Crystal  Space group  Theory  Result
rhombohedral Ta2FeCo3  R-3m, rhombohedral  r²SCAN  bare conduction-electron plasma energy Ep 3.19 eV; energy of the lowest plasmon mode 20.33 eV; LSPR quality factor −ε′/ε″ (λ = 633 nm) 0.03; solar absorptivity of the opaque material 37 %; T_lum (film thickness 10 nm) 16 %; bandwidth of hyperbolic dispersion 0.00 eV
rhombohedral Pd8AuSn6  R-3, rhombohedral  r²SCAN  bare conduction-electron plasma energy Ep 5.44 eV; smallest eigenvalue of the unscreened plasma frequency tensor 5.17 eV; energy of the lowest plasmon mode 12.00 eV; LSPR quality factor −ε′/ε″ (λ = 633 nm) 0.69; solar absorptivity of the opaque material 30 %; T_lum (film thickness 10 nm) 32 %